Formula	Space group	Method	Real permittivity ε′ at 633 nm	Imaginary part of the relative permittivity at 633 nm
NbFe3B2	Cmmm	r2SCAN	1.6	22